PET-OMAD-S (machine-learned potential) gives rhombohedral ZnSnO3 (space group R3c, #161) (under uniaxial strain of +1.5% in the [0001] direction) an energy relative to the unstrained cell of 1.361 meV/atom and a uniaxial stress, positive in tension of 2.571 GPa.
PET-OMat-S (machine-learned potential) gives kotulskite (PdTe) (space group P63/mmc) (-1.2% uniaxial strain along [0001]) an energy relative to the unstrained cell of 0.849 meV/atom and a uniaxial stress, positive in tension of -1.092 GPa.
PET-MAD-S 1.6 (machine-learned potential) predicts that hexagonal Ru2B3 (space group P63/mmc, #194) (under biaxial strain of -1% in the (0001) plane) has an energy relative to the unstrained cell of 3.516 meV/atom and a mean in-plane stress, positive in tension of -6.040 GPa.
PET-MAD-S 1.6 (machine-learned potential) predicts that tetragonal TiCd (space group P4/nmm, #129) (under biaxial strain of +1% in the (001) plane) has an energy relative to the unstrained cell of 1.231 meV/atom and a mean in-plane stress, positive in tension of 0.991 GPa.